DFT results

Cd2SSe (space group P4/nmm) by rVV10 => unit cell volume 180.7 Å³, number of formula units Z 2, volume per atom 22.59 Å³
HgMg2S2Se (space group R3m) by DFT-LDA => unit cell volume (hexagonal axes, 18 atoms) 438.1 Å³